Calculated properties

With r2SCAN, we obtain for Ti$_{4}$Ir$_{5}$Cu in P4/mmm, no. 123 a unit cell volume (Z = 1) of 145.0 Å³ and a volume per atom of 14.50 Å³. With PET-MAD-S 1.6 (machine-learned potential), we obtain for Al$_{2}$AsSb in R3m, no. 160 a unit cell volume (hexagonal axes) of 314.0 Å³ and a number of formula units Z of 3. With r2SCAN, we obtain for HfFe2Ni3 in Imm2 a unit cell volume of 152.1 Å³ and a number of formula units Z of 2. With r2SCAN, we obtain for YGa3N4 in Pmm2 a unit cell volume (8 atoms) of 102.8 Å³. With r2SCAN, we obtain for ZnSi$_{2}$N$_{2}$ in P$\bar{3}$m1, no. 164 a unit cell volume (5 atoms) of 66.90 Å³ and a volume per atom of 13.38 Å³. Calculations on SmRhBi in Pnma, no. 62 with r2SCAN yield a unit cell volume of 277.8 Å³ and a number of formula units Z of 4. Calculations on AgCu$_{2}$Al in P$\bar{3}$m1, no. 164 with PBEsol yield a unit cell volume (Z = 1) of 54.87 Å³ and a volume per atom of 13.72 Å³. Calculations on RaTeI in P2$_{1}$/c, no. 14 with r²SCAN+rVV10 yield a unit cell volume of 504.4 Å³ and a number of formula units Z of 4. With r²SCAN+U+rVV10, we obtain for Sr$_{4}$Mn$_{2}$NCl$_{9}$ in I$\bar{4}$2m, no. 121 a unit cell volume (Z = 4) of 1632 Å³. Calculations on CaCuOS in Pmmm, no. 47 with PBE+U yield a unit cell volume of 66.50 Å³, a number of formula units Z of 1 and a volume per atom of 16.62 Å³. Calculations on YFeAl$_{2}$ in Cmcm, no. 63 with r2SCAN yield a unit cell volume (16 atoms) of 295.0 Å³ and a volume per atom of 18.44 Å³. With r²SCAN+rVV10, we obtain for ScZr$_{7}$N$_{8}$ in P$\bar{6}$m2, no. 187 a unit cell volume of 190.6 Å³, a number of formula units Z of 1 and a volume per atom of 11.91 Å³. With HSE12, we obtain for MoCo3Al2 in P4/mmm a unit cell volume (Z = 1) of 68.45 Å³ and a volume per atom of 11.41 Å³. Calculations on RuI3 in P63/mcm with rev-vdW-DF2 yield a unit cell volume (Z = 2) of 255.1 Å³ and a volume per atom of 31.89 Å³. Calculations on CsBaAsP6 in P21/m with PBEsol yield a unit cell volume of 554.6 Å³, a number of formula units Z of 2 and a volume per atom of 30.81 Å³. With PET-OMat-S (machine-learned potential), we obtain for Fe$_{2}$Mn$_{3}$ in I4/mmm, no. 139 (remark: not the ground state) a unit cell volume of 111.1 Å³, a number of atoms in the cell of 10 and a volume per atom of 11.11 Å³. With r²SCAN+rVV10, we obtain for MnTe2 in P-3m1 a unit cell volume (3 atoms) of 79.38 Å³. With HSE06, we obtain for V3Nb5 in P4/mmm a unit cell volume (Z = 1) of 128.6 Å³. Calculations on K$_{2}$CrAgBr$_{6}$ in Fm$\bar{3}$m, no. 225 with PET-OMat-S (machine-learned potential) yield a unit cell volume of 1226 Å³ and a number of formula units Z of 4. With PBE, we obtain for ErNiSi$_{4}$ in Pbam, no. 55 a unit cell volume of 418.6 Å³ and a number of formula units Z of 4. Calculations on V$_{2}$Ir$_{3}$Al in P4/mmm, no. 123 with PBEsol yield a unit cell volume of 80.73 Å³, a number of atoms in the cell of 6 and a volume per atom of 13.46 Å³. Calculations on Cu$_{2}$NiAl$_{3}$ in P4/mmm, no. 123 with r2SCAN yield a unit cell volume of 74.70 Å³, a number of formula units Z of 1 and a volume per atom of 12.45 Å³. Calculations on CuNCO in Cm, no. 8 with PBEsol yield a unit cell volume (32 atoms) of 432.1 Å³. With WC, we obtain for CaMnF$_{6}$ in R$\bar{3}$, no. 148 a unit cell volume (hexagonal axes, Z = 3) of 362.0 Å³ and a volume per atom of 15.08 Å³. Calculations on Na$_{2}$Si$_{7}$As$_{6}$ in C2/m, no. 12 with r²SCAN+rVV10 yield a unit cell volume of 1389 Å³, a number of atoms in the cell of 60 and a volume per atom of 23.15 Å³. With PBEsol, we obtain for orthorhombic VIr a unit cell volume (8 atoms) of 106.9 Å³. Calculations on BaCdPb in P6$_{3}$/mmc, no. 194 with r²SCAN+rVV10 yield a unit cell volume of 208.1 Å³ and a number of formula units Z of 2. Calculations on Sr$_{7}$Al$_{2}$Ti$_{4}$V$_{2}$As$_{2}$O$_{17}$ in I4/mmm, no. 139 with r2SCAN yield a unit cell volume (68 atoms) of 890.8 Å³ and a volume per atom of 13.10 Å³. Calculations on Hf$_{3}$GeN$_{2}$ in P6$_{3}$/mmc, no. 194 with r2SCAN yield a unit cell volume of 166.9 Å³ and a number of atoms in the cell of 12. With SG4, we obtain for MgBeSnPbP4 in I-4 a unit cell volume of 358.1 Å³ and a number of formula units Z of 2. With LDA, we obtain for La$_{3}$Tl in Pm$\bar{3}$m, no. 221 a unit cell volume (Z = 1) of 118.4 Å³. With PET-MAD-S 1.6 (machine-learned potential), we obtain for monoclinic Sr3Ca3SeTeS4 in C2 a unit cell volume of 1314 Å³, a number of atoms in the cell of 48 and a volume per atom of 27.38 Å³.